Computed values

orthorhombic LiSi2N3 (Cmc21, no. 36) was studied in r2SCAN (remark: signs depend on the cell's orientation), where its nonlinear optical coefficient d31 equals 1.36 pm/V, its nonlinear optical coefficient d32 equals 0.56 pm/V and its nonlinear optical coefficient d33 equals -0.30 pm/V.

Within r2SCAN+rVV10, vacancy-ordered double perovskite Cs2PtCl6 (Fm-3m) is found to have a zz component of the Cs electric-field-gradient tensor in its principal axis system of 0.00 ×10²¹ V/m², a zz component of the Pt electric-field-gradient tensor in its principal axis system of 0.00 ×10²¹ V/m², a zz component of the Cl electric-field-gradient tensor in its principal axis system of 27.3 ×10²¹ V/m², an electric field gradient asymmetry η at the chlorine nucleus of 0.00, a size of the Cl NMR quadrupolar coupling CQ of 53.9 MHz and a highest Cl NQR frequency of 26.9 MHz.

Within r2SCAN, monoclinic MgGa6Al3 (P21/m, no. 11) is found to have a stiffness matrix element C44 of 19.7 GPa, a stiffness matrix element C55 of 10.3 GPa, a stiffness matrix element C66 of 13.3 GPa, a stiffness matrix element C15 of 3.8 GPa, a stiffness matrix element C25 of -0.9 GPa and a stiffness matrix element C35 of -0.5 GPa.

A (331) slab of Heusler Ni2TaAl (non-spin-polarized) was studied in r2SCAN, where its work function Φ equals 4.6 eV.

Zn vacancy in ZnPtF6 (R-3) was studied in r2SCAN with HSE06 band edges (remark: further charges may be stable), where its ZPL (e⁻ capture at q = -1) equals 2.04 eV, its lattice relaxation energy for electron capture by the -1 charge state equals 0.82 eV, its ⟨ħω⟩ (e⁻ capture, initial q = -1) equals 65 meV, its lower-bound estimate of the Huang–Rhys parameter S for electron trapping in charge state -1 equals 12.7, its classical energy barrier to non-radiative electron capture by the defect in charge state -1 equals 0.46 eV and its vertical emission energy for radiative electron capture by the -1 state equals 1.23 eV.

Within r2SCAN+U, tetragonal NaNiGaF6 (P42nm, no. 102) is found to have a shortest Ga–F distance of 1.90 angstrom, a shortest Ni–F distance of 2.02 angstrom and a shortest Na–F distance of 2.16 angstrom.

Within HSE06, a Se-on-F antisite defect (Se(F)) in tetragonal SrCuSeF (P4/nmm, no. 129) is found to have a (0/−1) thermodynamic transition level above the valence band edge of 0.11 eV and a (0/−1) thermodynamic transition level below the conduction band edge of 2.38 eV.

PbGeI4 (C2/m) was studied in r2SCAN+rVV10, where its valence band DOS mass equals 2.8 m0, its valence band effective density of states Nv at 300 K equals 1.2e+20 cm⁻³ and its energy separation between the two highest valence bands equals 0.01 eV.

tetragonal Mg3MnO4 (I4/mmm, no. 139) was studied in PBEsol (remark: not the ground state), where its transverse sound velocity vt of the polycrystalline aggregate equals 4.937 km s⁻¹ and its θD from the mean sound velocity equals 762.2 K.

rhombohedral MgTi3O6 (R-3, no. 148) was studied in r2SCAN+U shifted to the HSE06 gap, where its photon energy hν at the 10 per micron onset of direct absorption equals 1.78 eV.

Within PET-OMAD-S (machine-learned potential), GaBP2 (Cm) is found to have a formation enthalpy of -0.2 eV atom⁻¹.

An Al–F defect pair (Al(Hf)–F(O)) in polar orthorhombic hafnium dioxide (Pca21, no. 29) was studied in HSE06 (remark: the host may rearrange around Al_Hf–F_O(+2)), where its (+2/+1) thermodynamic transition level above the valence band edge equals 0.35 eV and its (+2/+1) thermodynamic transition level below the conduction band edge equals 5.73 eV.

Within B3LYP, orthorhombic BaLa2In2Se7 (Pbam, no. 55) is found to have a unit cell dimension a of 12.519 angstrom, a lattice constant b of 13.347 angstrom and a unit-cell edge length c of 4.261 angstrom.

Within r2SCAN+rVV10, tetragonal YbCl3 (ytterbium(III) chloride) (P42/mnm, no. 136) is found to have a Bader volume averaged over Yb sites of 13.8 Å^3 and a Bader volume averaged over Cl sites of 31.9 Å^3.

monoclinic CsTl2NpBr8 (P2/m, no. 10) was studied in r2SCAN+U, where its shortest Np–Br distance equals 2.77 angstrom, its shortest Tl–Br distance equals 2.99 angstrom and its shortest Cs–Br distance equals 3.52 angstrom.

Within r2SCAN+U, BaYZn3CoO7 (Cmc21) is found to have an average electron effective mass of 11.00 m0.